MgIBr in P21/m | r²SCAN+rVV10 | b-axis hole effective mass 0.31 m_e | effective mass of holes in the a direction 2.5 m_e
stannite Cu<sub>2</sub>HgSiTe<sub>4</sub>, 3d core orbital of tellurium, reference: NiTe2, in space group 164 | r²SCAN | binding energy E<sub>B</sub> (E<sub>VBM</sub> = 0) 573.01 eV | core-level ΔE<sub>b</sub> 0.39 eV | initial-state contribution to the core-level shift -0.34 eV | screening contribution to ΔE<sub>B</sub> 0.73 eV
Sc4InSnN in Cmcm | r²SCAN | mean Sc Bader volume 12.2 Å^3 | mean In Bader volume 39.9 Å^3 | mean Sn Bader volume 40.9 Å^3 | mean N Bader volume 14.3 Å^3
orthorhombic Ta<sub>3</sub>B<sub>2</sub>C in Cmmm, no. 65 | r²SCAN | total magnetic moment per atom 0.00 Bohr magnetons per atom